Within SevenNet-0 (machine-learned potential), Al2AgCo2Ni (space group P-4m2) is found to have a unit cell volume (Z = 2) of 190.2 Å³.
SnCdCu2Te3Se (space group Cm) was studied in r2SCAN+rVV10, where its unit cell volume (16 atoms) equals 452.3 Å³.